According to r2SCAN with HSE06 band edges, V_{Cd} in rhombohedral CdSnF₆ (No. 148) (remark: further charges may be stable) has a unpaired electrons (charge -1) of 1 and a unpaired electrons (charge -2) of 0.00.

According to r2SCAN with HSE06 band edges, V_{F} in rhombohedral AcScF₆ (No. 148) has a unpaired electrons (charge +1) of 0.00, a unpaired electrons (charge 0) of 1 and a unpaired electrons (charge -1) of 0.00.

According to r2SCAN+rVV10 with HSE06 band edges, V_{Cl} in α-beryllium dichloride (No. 72) has a unpaired electrons (charge +1) of 0.00, a unpaired electrons (charge 0) of 1 and a unpaired electrons (charge -1) of 0.00.

According to r2SCAN with HSE06 band edges, V_{Ga} in monoclinic Ga₇BN₈ (No. 8) (site 4b at 0.34 0.24 0.17) (remark: further charges may be stable) has a unpaired electrons (charge +2) of 1, a unpaired electrons (charge +1) of 0.00, a unpaired electrons (charge 0) of 1, a unpaired electrons (charge -2) of 1 and a unpaired electrons (charge -3) of 0.00.

At the r2SCAN with HSE06 band edges level, V_{Ba} in orthorhombic BaP₁₀ (No. 36) (remark: further charges may be stable) shows a unpaired electrons (charge 0) of 2, a unpaired electrons (charge -1) of 1 and a unpaired electrons (charge -2) of 0.00.

According to r2SCAN with HSE06 band edges, Al on Ge's site in Sr3Ge2B6O16 (P-1) (remark: further charges may be stable) has a unpaired electrons (charge 0) of 1 and a unpaired electrons (charge -1) of 0.00.

According to r2SCAN with HSE06 band edges, C on O's site in SrTe3O8 (P42/m) (site 8k at 0.19 0.59 0.19) (remark: further charges may be stable) has a unpaired electrons (charge +4) of 0.00, a unpaired electrons (charge +3) of 1, a unpaired electrons (charge +2) of 0.00, a unpaired electrons (charge +1) of 1 and a unpaired electrons (charge 0) of 0.00.

According to r2SCAN with HSE06 band edges, substitutional vanadium on the Ca site in olivine-type calcium thiosilicate (site 4c at 0.23 0.25 0.48) has a unpaired electrons (charge +2) of 1, a unpaired electrons (charge +1) of 2, a unpaired electrons (charge 0) of 3 and a unpaired electrons (charge -1) of 4.

According to r2SCAN with HSE06 band edges, C_{Hf} in monoclinic hafnium dioxide has a unpaired electrons (charge +3) of 1, a unpaired electrons (charge +2) of 0.00, a unpaired electrons (charge +1) of 1, a unpaired electrons (charge 0) of 0.00, a unpaired electrons (charge -2) of 0.00 and a unpaired electrons (charge -4) of 0.00.

According to r2SCAN with HSE06 band edges, Ba_{Mg} in rhombohedral Ba₂Mg(BO₃)₂ (No. 166) (remark: further charges may be stable) has a unpaired electrons (charge 0) of 0.00, a unpaired electrons (charge -1) of 1, a unpaired electrons (charge -3) of 1 and a unpaired electrons (charge -4) of 0.00.

According to r2SCAN with HSE06 band edges, W_{Nb} in monoclinic CuNb₃O₈ (No. 14) (site 4e at 0.25 0.75 0.42) has a unpaired electrons (charge +1) of 0.00 and a unpaired electrons (charge 0) of 1.

At the r2SCAN with HSE06 band edges level, V_{Ga} in monoclinic AgZnGaS₃ (No. 8) shows a unpaired electrons (charge +1) of 0.00, a unpaired electrons (charge 0) of 1, a unpaired electrons (charge -2) of 1 and a unpaired electrons (charge -3) of 0.00.

According to r2SCAN+rVV10 with HSE06 band edges, Se vacancy in Janus SnSeS (P3m1) has a unpaired electrons (charge +2) of 0.00, a unpaired electrons (charge +1) of 1 and a unpaired electrons (charge 0) of 0.00.

At the r2SCAN with HSE06 band edges level, W_{Zr} in polar orthorhombic zirconium oxide (remark: further charges may be stable) shows a unpaired electrons (charge -4) of 0.00.

According to r2SCAN with HSE06 band edges, Ba_{Y} in monoclinic Ba₂Y₂O₅ (No. 12) (remark: further charges may be stable) has a unpaired electrons (charge 0) of 1 and a unpaired electrons (charge -1) of 0.00.

According to r2SCAN with HSE06 band edges, Ta on Mo's site in MoO3 (P63/m) has a unpaired electrons (charge +2) of 1, a unpaired electrons (charge +1) of 0.00, a unpaired electrons (charge 0) of 1 and a unpaired electrons (charge -1) of 0.00.